NiAlAm3S7 [P63] was studied in r2SCAN, where its closest Al–S contact distance equals 2.24 Å, its closest Ni–S contact distance equals 2.41 Å and its closest Am–S contact distance equals 2.79 Å.